Calculations on face-centered cubic cobalt with PBEsol+DMFT yield a maximum dynamically screened moment of a d shell in the paramagnetic state of 0.733 μB, a largest instantaneous d-shell magnetic moment of 1.612 μB and a quasiparticle mass enhancement 1/Z of 2.189.
Calculations on Hf3Ta5 (space group P4/mmm, no. 123) with LDA+SOC yield a mean density of states in a window of roughly ±0.2 eV centred on EF of 1.526 states/eV per atom.
With r2SCAN+rVV10, we obtain for Th3P4-type La3Te4 a CIELAB lightness L* of 65, an a* coordinate in CIELAB color space of -6, a b* value of 0.00 and a metric chroma C*ab of 6.
Calculations on ScZr2N3 (space group P-3m1) with DFT (r2SCAN) yield a shear modulus G of 169 GPa, a modulus of elasticity in tension of 412 GPa, a Poisson ratio (ν) of 0.22, a density of 6.30 g/cm3, a bulk modulus B of 246 GPa and a universal anisotropic index of 0.06.
With DFT (r2SCAN), we obtain for Rb5Np2O8(O2)2 (space group C2/m) a plasma frequency ωp of 0.20 eV, an rms electron group velocity at EF of 0.33 ×10⁵ m/s, a ρλ of 456 ×10⁻¹⁶ Ω m², a minimum unscreened plasma frequency of 0.16 eV, a maximum plasma energy ħω_p of 0.23 eV and a figure of merit ρλ along the optimal transport axis of 387 ×10⁻¹⁶ Ω m².
Calculations on Cd3N (space group P-6m2) with DFT-PBEsol yield a mean density of states in a window of roughly ±0.2 eV centred on EF of 0.545 states/eV per atom and a Fermi velocity averaged over the Fermi surface of 4.801 10⁵ m/s.
Calculations on AlScCl6 (space group C2, no. 5) (lattice parameters set to YAlCl6 values) with r2SCAN+D3(BJ) yield a lowest optical-branch frequency at the BZ center (negative for an imaginary mode) of 86.60 1/cm.
Calculations on Be26AsTe27 (space group F-43m, no. 216) with WC (remark: doubtful) yield a largest single-site spin moment (m_max) of 0.000 μB.
Calculations on Fe2Cs4O5 (space group C2/c, no. 15) with HSEsol (remark: not the ground state) yield a calculated largest spacing between adjacent energy levels near the Fermi level of 2.793 eV, a calculated energy of the lowest unoccupied state relative to the highest occupied state of 2.793 eV and a largest single-site spin moment (m_max) of 3.849 μB.
Calculations on Sc2In2GaN5 (space group R3m) with AM05 (remark: doubtful: it includes the strain energy of another functional's geometry) yield a heat of formation of -0.67 eV per atom.
With DFT (r2SCAN), we obtain for Al4YLa3 (space group P4/mmm, no. 123) an intensity reflection coefficient at 450 nm of 64 %, an intensity reflection coefficient at 550 nm of 58 %, an intensity reflection coefficient at 633 nm of 63 % and an intensity reflection coefficient at 650 nm of 64 %.
With r2SCAN+rVV10 shifted to the HSE06 gap, we obtain for Ba2OBrF (space group P3m1, no. 156) a n(0) of 1.76, an optical dielectric constant of 3.11, an index of refraction at 589 nm of 1.79, a birefringence in the long-wavelength limit of 0.031, a birefringence at 589 nm of 0.032 and an Abbe number of 37.